DFT results

According to r2SCAN + SOC, Rb2PtTe2 (Immm) (remark: The undoped crystal's own electrons and holes change the coefficient by 10 μV/K or more up to 10¹⁹ per cm³ at 900 K, and the second set's often at heavier doping and lower temperature too. Those values hang on the gap, and on giving electrons and holes the same relaxation time. r2SCAN usually makes a gap too narrow. HSE06 gives these bands a gap of 1.57 eV) has a ni at 600 K of 7.8e+15 cm^-3 and a ni at 900 K of 5.1e+17 cm^-3.
According to HSE06 + SOC, AgScSe2 (P-3m1) has a ni at 900 K of 1.5e+16 cm^-3.
At the r2SCAN + SOC level, Sc2Mo3Si4 (Pnma) (remark: The undoped crystal's own electrons and holes change the coefficient by 10 μV/K or more up to 10²¹ per cm³ at 300 K, up to 10²¹ at 600 K and up to 10²¹ at 900 K, and the second set's often at heavier doping and lower temperature too. Those values, of which some even have their sign reversed, hang on the overlap, and on giving electrons and holes the same relaxation time. HSE06 gives these bands no gap) shows a ni at 300 K of 2.7e+20 cm^-3, a ni at 600 K of 6.1e+20 cm^-3 and a ni at 900 K of 1e+21 cm^-3.
At the HSE06 + SOC level, AgInGeTe4 (I-4) shows a ni at 600 K of 9.1e+14 cm^-3 and a ni at 900 K of 7.9e+16 cm^-3.
According to HSE06 + SOC, IrAsP (P21/c) has a ni at 600 K of 2.3e+14 cm^-3 and a ni at 900 K of 3.5e+16 cm^-3.
According to r2SCAN + SOC, Cd4Te3Se (P-43m) (remark: The undoped crystal's own electrons and holes change the coefficient by 10 μV/K or more up to 10¹⁸ per cm³ at 900 K, and the second set's often at heavier doping and lower temperature too. Those values hang on the gap, and on giving electrons and holes the same relaxation time. r2SCAN usually makes a gap too narrow. HSE06 gives these bands a gap of 1.17 eV) has a ni at 600 K of 3.6e+15 cm^-3 and a ni at 900 K of 1.1e+17 cm^-3.
According to HSE06 + SOC, Ag3SbSe2S2 (C2) has a ni at 600 K of 6.4e+14 cm^-3 and a ni at 900 K of 5.2e+16 cm^-3.
At the HSE06 + SOC level, BaLaCuTeSe2 (Cmcm) shows a ni at 900 K of 3.8e+15 cm^-3.